Computed values

With the study of doping limits (r2SCAN, against HSE06's band edges), we obtain for Mg2GeO4 in Imma a p-type doping limit above the VBM of 2.12 eV and an n-type Fermi-level pinning position below the conduction band edge of 0.47 eV.

With the study of doping limits (r2SCAN, against HSE06's band edges), we obtain for anhydrite III (CaSO4) in P6_222 a p-type doping limit above the VBM of 0.90 eV, an n-type Fermi-level pinning position below the conduction band edge of 1.90 eV and a doping limit (lesser of n-type and p-type) of 0.90 eV.

Calculations on In2Se3 in I41/amd with the study of doping limits (r2SCAN+rVV10, against HSE06's band edges) yield a p-type doping limit above the VBM of 0.66 eV and an n-type Fermi-level pinning position below the conduction band edge of -0.65 eV.

Calculations on Mg2SnGeN4 in Pc with the study of doping limits (r2SCAN, against HSE06's band edges) yield a p-type doping limit above the VBM of 1.18 eV, an n-type Fermi-level pinning position below the conduction band edge of 0.17 eV and a larger of the doping-limit offsets EC − E_lim(n) and E_lim(p) − EV of 1.18 eV.